Calculated properties

Pb3Ge4S3Se4 (space group R3m) | BLYP | E_f: -0.45 eV per atom
La2PdIn8 (space group P4/mmm) | r2SCAN | E_f: -0.58 eV per atom
Y4CO (space group P2/m) | r²SCAN+rVV10 | E_f: -1.27 eV per atom
Ag2TlGaO4 (space group P-3m1) | HSE06 | E_f: -0.76 eV per atom
Ta6Mn5Co (space group Immm) | r2SCAN | E_f: -0.13 eV per atom
Pb4MgTi2WO12 (space group I4/mmm) | r2SCAN | E_f: -2.30 eV per atom
K3Ac2ScS6 (space group C2/m) | r²SCAN+rVV10 | E_f: -2.10 eV per atom
MgHf2H6 (space group R-3m) | r2SCAN | E_f: -0.49 eV per atom
NbZrB2 (space group Amm2) | RPA@r²SCAN | E_f: -0.78 eV per atom
Ba12InSi5 (space group Immm) | r2SCAN | E_f: -0.39 eV per atom
Cs3Cu2HgF9 (space group C2) | r²SCAN+U | E_f: -2.31 eV per atom
Sc2AgZn (space group Cmcm) | HSE06 (remark: doubtful: it includes the strain energy of another functional's geometry) | E_f: -0.34 eV per atom
Tl2ZnSiSe4 (space group I-42m) | HSE06 | E_f: -0.60 eV per atom
RbAgCrO4 (space group P31c) | r2SCAN | E_f: -1.64 eV per atom
LiTl2GaI4 (space group P2/m) | r²SCAN+rVV10 | E_f: -0.74 eV per atom
CdIn2SiAs4 (space group I-42m) | HSE06 | E_f: -0.28 eV per atom